Calculated properties

## C15 Laves phase BaPd2
HSE06 + SOC results
undoped Seebeck coefficient α at 300 K (scattering rate ∝ DOS): 46 μV/K
undoped Seebeck coefficient α at 600 K (scattering rate ∝ DOS): 89 μV/K
undoped Seebeck coefficient α at 900 K (scattering rate ∝ DOS): 97 μV/K

## BaCaMgAs2 (Cmc21)
r2SCAN + SOC results
remark: The undoped crystal's own electrons and holes change the coefficient by 10 μV/K or more up to 10¹⁸ per cm³ at 900 K, and the second set's often at heavier doping and lower temperature too. Those values hang on the gap, and on giving electrons and holes the same relaxation time. r2SCAN usually makes a gap too narrow. HSE06 gives these bands a gap of 1.19 eV
undoped Seebeck coefficient α at 600 K (scattering rate ∝ DOS): -292 μV/K
undoped Seebeck coefficient α at 900 K (scattering rate ∝ DOS): -252 μV/K

## orthorhombic yttrium aluminum carbide Y3AlC3 (Pmma)
HSE06 + SOC results
undoped Seebeck coefficient α at 300 K (scattering rate ∝ DOS): 3 μV/K
undoped Seebeck coefficient α at 900 K (scattering rate ∝ DOS): -6 μV/K